Calculated properties

Compound, Space group, Functional, Result
YNi2In4, I4/mmm, SCAN+rVV10, unit cell volume 266.4 Å³; number of atoms in the cell 14
CsK2Au3As2, R-3m, DFT-r2SCAN, unit cell volume (hexagonal axes) 700.1 Å³; number of atoms in the cell 24
Ca4TeSBr2, P2/m, DFT (LDA), volume of the conventional unit cell (Z = 1) 208.4 Å³
PbGeTe4, I422, PET-MAD-S 1.6 (machine-learned potential), volume of the unit cell 374.0 Å³; number of formula units Z 2
PtGeTe, Pca2_1, DFT-r2SCAN, unit cell volume (12 atoms) 250.5 Å³
BaCrO4, Pnma, DFT-r2SCAN, unit cell volume 369.6 Å³; number of formula units Z 4
SnPb5O8, P4_22_12, MACE-MPA-0 (machine-learned potential), unit cell volume (Z = 2) 535.8 Å³
Pd3GaAl5, P3m1, DFT-r2SCAN, unit cell volume 154.2 Å³; number of atoms in the cell 9